Calculated properties

We ran SCAN on CsLu7S11 in No. 64 and found that its unit cell volume (152 atoms) is 3791 Å³. We ran r2SCAN+rVV10 on C17H12Mn2O5 in No. 31 and found that its unit cell volume is 709.9 Å³ and its number of atoms in the cell is 72. When Ba2TiS4 in No. 62 is calculated with r2SCAN+rVV10, the unit cell volume is 763.0 Å³ and the number of atoms in the cell is 28. We ran DFT-r2SCAN on MgCu6Al in No. 38 and found that its unit cell volume (Z = 2) is 199.3 Å³ and its volume per atom is 12.46 Å³. We ran DFT-PBEsol on Ta3VO10 in No. 6 and found that its unit cell volume (14 atoms) is 186.9 Å³. We ran DFT-PBEsol on Ni3Sn2Sb in No. 63 and found that its unit cell volume is 401.4 Å³, its number of formula units Z is 4 and its volume per atom is 16.73 Å³. When fcc elemental chromium is calculated with DFT-PBEsol, the unit cell volume (4 atoms) is 45.73 Å³. When beta-cristobalite-type germanium oxide in No. 122 is calculated with DFT-PBE, the unit cell volume (Z = 4) is 201.0 Å³. When ordered In0.5Al0.5Se in No. 166 is calculated with SevenNet-0 (machine-learned potential), the unit cell volume (hexagonal axes, 12 atoms) is 284.2 Å³. When Ba2Pt2Ag in No. 71 is calculated with DFT-r2SCAN, the unit cell volume is 263.5 Å³ and the number of atoms in the cell is 10. When V3Mo3Ni2 in No. 155 is calculated with PET-OMat-S (machine-learned potential), the unit cell volume (hexagonal axes) is 327.1 Å³, the number of formula units Z is 3 and the volume per atom is 13.63 Å³. We ran DFT-PBEsol on CsBi6Hf15N12 in No. 162 and found that its unit cell volume is 596.0 Å³ and its number of formula units Z is 1.